DFT results

rock-salt NaBr by r2SCAN → tensile strain at maximum stress 16 %, [100] ideal tensile strength 2.58 GPa